{"compound": "Be4LiN3", "space_group": "P21, monoclinic", "method": "r2SCAN, harmonic, at constant volume", "harmonic heat capacity at 298 K by r2SCAN [J/(mol K)]": 107.2}
{"compound": "CaMgIr", "space_group": "Pnma", "method": "r²SCAN", "energy above the convex hull [meV/atom]": 63, "cohesive energy per atom [eV per atom]": 4.00, "Fermi-level density of states [per eV per atom]": 0.45, "band-structure Sommerfeld coefficient γ_band [mJ/(mol K²)]": 3.18, "calculated density [g/cm³]": 6.86, "E_form (SOC) [eV per atom]": -0.320}